First-principles data

Calculations on Mo2W2PdPt7 in Pmm2 (ε_biax = +0.75% in the (001) plane) with EAM (force field) yield a V/N of 16 Å3/atom.